Simulation summary

1. hexagonal lanthana in P-3m1, N on the O site: hybrid DFT (HSE06) metastable (+/0) level relative to the valence band maximum 1.77 eV, metastable (+/0) level's depth below the conduction band minimum 3.54 eV
2. α-Al2O3 in R-3c, N on O's site next to Zr on Al's site: hybrid DFT (HSE06) metastable (3+/2+) level relative to the valence band maximum 0.44 eV, metastable (3+/2+) level's depth below the conduction band minimum 7.67 eV
3. rutile GeO2 in P42/mnm, vacancy of O next to a vacancy of O: hybrid DFT (HSE06) (remark: v_O–v_O(+4) may not be converged) metastable (4+/3+) level relative to the valence band maximum 2.12 eV, metastable (4+/3+) level's depth below the conduction band minimum 1.62 eV
4. cubic Sc2O3 in Ia-3, vacancy of Sc next to interstitial H: DFT (r2SCAN) metastable (0/-) level relative to the valence band maximum 0.54 eV, metastable (-/2-) level relative to the valence band maximum 0.78 eV, metastable (3-/4-) level relative to the valence band maximum 3.47 eV
5. wurtzite gallium(III) nitride in P6_3mc, Li–P defect pair (Li_{Ga}–P_{N}): DFT (r2SCAN) (remark: Li_Ga–P_N can rearrange into a lower defect) metastable (+/0) level relative to the valence band maximum 0.49 eV, metastable (0/-) level relative to the valence band maximum 0.60 eV
6. monoclinic zirconium dioxide, F–Mg defect pair (F_{O}–Mg_{Zr}): DFT (r2SCAN) metastable (0/-) level relative to the valence band maximum 0.12 eV
7. o-hafnia in Pca2_1, Al–Sc defect pair (Al_{Hf}–Sc_{Hf}): DFT (r2SCAN) metastable (-/2-) level relative to the valence band maximum 0.62 eV
8. beta-silicon nitride, nitrogen–silicon divacancy (V_{N}–V_{Si}): hybrid DFT (HSE06) metastable (-/2-) level relative to the valence band maximum 2.41 eV, metastable (-/2-) level's depth below the conduction band minimum 3.37 eV, metastable (2-/3-) level relative to the valence band maximum 2.40 eV, metastable (2-/3-) level's depth below the conduction band minimum 3.37 eV